Simulation summary

WO(PO4) [P212121] by r2SCAN+U -> Pugh ratio (K/G) 1.14, vl 5.24 km s⁻¹, transverse elastic wave velocity vt 3.33 km s⁻¹, Debye sound velocity vD 3.66 km s⁻¹, Debye temperature (ΘD) 454 K, minimum lattice thermal conductivity 1.1 W m⁻¹ K⁻¹
monoclinic Pt2GeBi3 [Pm] by r2SCAN+rVV10 (remark: metallic, and in good metals electrons carry most of the heat) -> Pugh ratio (K/G) 2.88, vl 3.43 km s⁻¹, transverse elastic wave velocity vt 1.67 km s⁻¹, Debye sound velocity vD 1.87 km s⁻¹, Debye temperature (ΘD) 193 K, minimum lattice thermal conductivity 0.45 W m⁻¹ K⁻¹
hexagonal Ca3(BO3)As [P6_3/mmc] by r²SCAN -> Pugh ratio (K/G) 1.45, vl 6.56 km s⁻¹, transverse elastic wave velocity vt 3.93 km s⁻¹, Debye sound velocity vD 4.35 km s⁻¹, Debye temperature (ΘD) 505 K, minimum lattice thermal conductivity 1.2 W m⁻¹ K⁻¹
cubic Ba2IrNbO6 [Fm-3m] by r²SCAN -> Pugh ratio (K/G) 2.00, vl 6.16 km s⁻¹, transverse elastic wave velocity vt 3.37 km s⁻¹, Debye sound velocity vD 3.76 km s⁻¹, Debye temperature (ΘD) 472 K, minimum lattice thermal conductivity 1.3 W m⁻¹ K⁻¹
tetragonal Y3Rh2Pd [P4/mmm] by r²SCAN (remark: metallic, and in good metals electrons carry most of the heat) -> Pugh ratio (K/G) 3.48, vl 4.39 km s⁻¹, transverse elastic wave velocity vt 2.00 km s⁻¹, Debye sound velocity vD 2.26 km s⁻¹, Debye temperature (ΘD) 246 K, minimum lattice thermal conductivity 0.63 W m⁻¹ K⁻¹
C4H7N5O [P-1] by r2SCAN+rVV10 -> Pugh ratio (K/G) 2.07, vl 4.51 km s⁻¹, transverse elastic wave velocity vt 2.44 km s⁻¹, Debye sound velocity vD 2.72 km s⁻¹, Debye temperature (ΘD) 400 K, minimum lattice thermal conductivity 1.3 W m⁻¹ K⁻¹
rhombohedral MgZnO2 [R-3m] by r²SCAN -> Pugh ratio (K/G) 1.94, vl 7.54 km s⁻¹, transverse elastic wave velocity vt 4.17 km s⁻¹, Debye sound velocity vD 4.64 km s⁻¹, Debye temperature (ΘD) 653 K, minimum lattice thermal conductivity 2.0 W m⁻¹ K⁻¹
monoclinic V2O3(SeO4)2 [C2/c] by r²SCAN -> Pugh ratio (K/G) 1.35, vl 4.43 km s⁻¹, transverse elastic wave velocity vt 2.70 km s⁻¹, Debye sound velocity vD 2.98 km s⁻¹, Debye temperature (ΘD) 377 K, minimum lattice thermal conductivity 0.99 W m⁻¹ K⁻¹
monoclinic AgS4 [C2/m] by r2SCAN+rVV10 (remark: metallic, and in good metals electrons carry most of the heat) -> Pugh ratio (K/G) 2.20, vl 3.79 km s⁻¹, transverse elastic wave velocity vt 2.02 km s⁻¹, Debye sound velocity vD 2.26 km s⁻¹, Debye temperature (ΘD) 234 K, minimum lattice thermal conductivity 0.53 W m⁻¹ K⁻¹
La2MnIr4As3 [P-4m2] by r²SCAN (remark: metallic, and in good metals electrons carry most of the heat) -> Pugh ratio (K/G) 2.35, vl 4.61 km s⁻¹, transverse elastic wave velocity vt 2.40 km s⁻¹, Debye sound velocity vD 2.69 km s⁻¹, Debye temperature (ΘD) 303 K, minimum lattice thermal conductivity 0.75 W m⁻¹ K⁻¹
tetragonal TiNbCuAu [P4mm] by r²SCAN (remark: metallic, and in good metals electrons carry most of the heat) -> Pugh ratio (K/G) 3.25, vl 4.81 km s⁻¹, transverse elastic wave velocity vt 2.25 km s⁻¹, Debye sound velocity vD 2.53 km s⁻¹, Debye temperature (ΘD) 300 K, minimum lattice thermal conductivity 0.82 W m⁻¹ K⁻¹
Ag6AuGa [P4/mmm] by r²SCAN (remark: metallic, and in good metals electrons carry most of the heat) -> Pugh ratio (K/G) 4.07, vl 3.58 km s⁻¹, transverse elastic wave velocity vt 1.54 km s⁻¹, Debye sound velocity vD 1.74 km s⁻¹, Debye temperature (ΘD) 201 K, minimum lattice thermal conductivity 0.56 W m⁻¹ K⁻¹